DFT results

DFT-PBE run on AuAlO₂ (space group R-3m, rhombohedral) finished: conventional cell volume (hexagonal axes) = 135.8 Å³, number of formula units Z = 3
HSE06+D3 run on C4Cl3CoO4Si (space group R3) finished: conventional cell volume (hexagonal axes, 39 atoms) = 779.6 Å³
MACE-MPA-0 (machine-learned potential) run on Cu3Au-type Pt₃Ni finished: conventional cell volume = 58.49 Å³, number of formula units Z = 1
DFT-r2SCAN run on WMo₇ (space group Cmmm, orthorhombic) finished: conventional cell volume = 250.7 Å³, number of formula units Z = 2
PBE+D3 run on Al₂NP (space group P3m1, trigonal) finished: conventional cell volume (Z = 1) = 59.93 Å³
DFT-PBEsol run on NbP (space group I4₁md, tetragonal) finished: conventional cell volume (Z = 4) = 124.3 Å³, volume per atom = 15.53 Å³
DFT-HSE06 run on cubic perovskite PbGeO₃ finished: conventional cell volume = 56.30 Å³, number of formula units Z = 1, volume per atom = 11.26 Å³
MACE-MPA-0 (machine-learned potential) run on Sr₂In₃GaO₈ (space group R-3m, rhombohedral) finished: conventional cell volume (hexagonal axes, 42 atoms) = 632.4 Å³
rev-vdW-DF2 run on Ga₆SnO₁₀F₂ (space group C2/m, monoclinic) finished: conventional cell volume = 434.7 Å³, number of formula units Z = 2, volume per atom = 11.44 Å³
DFT-r2SCAN run on BiRuO₃ (space group R3c, rhombohedral) finished: conventional cell volume (hexagonal axes) = 363.6 Å³, number of atoms in the cell = 30, volume per atom = 12.12 Å³
MACE-MPA-0 (machine-learned potential) run on ZrGe (space group Fm-3m, cubic) finished: conventional cell volume = 163.5 Å³, number of formula units Z = 4
DFT-r2SCAN run on Pt2AuAl (space group P4/mmm) finished: conventional cell volume (Z = 1) = 61.10 Å³
r2SCAN+rVV10 run on CsK₄Br₅ (space group Pmmn, orthorhombic) finished: conventional cell volume = 747.2 Å³, number of atoms in the cell = 20
DFT-r2SCAN run on luzonite (Cu₃AsS₄) finished: conventional cell volume (16 atoms) = 289.6 Å³, volume per atom = 18.10 Å³
DFT-r2SCAN run on Zr₃Si₅C₈ (space group P-4, tetragonal) finished: conventional cell volume = 199.0 Å³, number of atoms in the cell = 16, volume per atom = 12.43 Å³
SevenNet-l3i5 (machine-learned potential) run on Zr₂V₂GeSi (space group P4mm, tetragonal) finished: conventional cell volume (6 atoms) = 100.8 Å³